Calculated properties

When Ni5Ir2Al5Si3 in Pmm2, No. 25 is calculated with DFT (r2SCAN), the unit-cell volume (Z = 1) is 186.8 Å³.

We ran hybrid DFT (HSE06) on In2PdNi in P4/mmm, No. 123 and found that its unit-cell volume (Z = 1) is 65.60 Å³.

We ran DFT (r2SCAN) on Sr2Mg2Pt in C2/c and found that its unit-cell volume (20 atoms) is 590.4 Å³.

When NbAs in I41md, No. 109 is calculated with PET-OMAD-S (machine-learned potential), the unit-cell volume (8 atoms) is 137.7 Å³ and the volume per atom is 17.21 Å³.

When LuScPCl in R3m, No. 160 is calculated with DFT (PBEsol), the unit-cell volume (hexagonal axes, 12 atoms) is 236.2 Å³.

We ran hybrid DFT (HSE06) on MgRh2Zn in Fm-3m and found that its unit-cell volume is 223.6 Å³ and its number of formula units Z is 4.

We ran DFT (PBE) on YHTe in P-6m2, No. 187 and found that its unit-cell volume is 58.68 Å³, its number of atoms in the cell is 3 and its volume per atom is 19.56 Å³.

We ran r2SCAN+SOC on Zr5Hg in P4/mmm, No. 123 and found that its unit-cell volume (6 atoms) is 135.9 Å³.

When CaLa2O4 in Fd-3m, No. 227 is calculated with SevenNet-l3i5+D3(BJ) (machine-learned potential), the unit-cell volume is 1029 Å³, the number of formula units Z is 8 and the volume per atom is 18.38 Å³.

When NaZnVO4 in I-4 is calculated with DFT (r2SCAN), the unit-cell volume is 212.9 Å³ and the number of atoms in the cell is 14.

When PbSe in Cmcm, No. 63 is calculated with rVV10, the unit-cell volume (8 atoms) is 238.9 Å³.

We ran r2SCAN+rVV10 on Ru3Co2Al5 in P2/m, No. 10 and found that its unit-cell volume (10 atoms) is 124.7 Å³.